r2SCAN predicts that the (001) facet of dmitryivanovite (CaAl₂O₄) (O termination above 2 O, from the bulk band edges) has a conduction band minimum below the vacuum level of 1.88 eV.
r2SCAN predicts that the (001) facet of HfZrO₄ (P4̄m2, no. 115) (O termination above Zr, from the bulk band edges) has a conduction band minimum below the vacuum level of 3.33 eV.
r2SCAN gives the (010) facet of AgHgPS₄ (Pc, no. 7) (S termination above HgS, from the bulk band edges) a conduction band minimum below the vacuum level of 4.24 eV.
HSE06 predicts that the (112̄0) facet of rhombohedral LaFeO₃ (2 O termination above O, from the bulk band edges) has a conduction band minimum below the vacuum level of 2.80 eV.